First-principles data

compound, space group, theory, density [g/cm³], energy above competing phases [meV/atom], cohesive energy [eV/atom]
BiZr7W16O64, "P1, no. 1", r2SCAN meta-GGA, 5.12, 59, 6.55